First-principles data

* cubic CsGaGe28P4 (space group F-43m, #216), temperature: 300, bands: hse06, carriers: electrons, doping: 19: perturbation theory (r2SCAN) optical dielectric constant (AMSET input) 12.2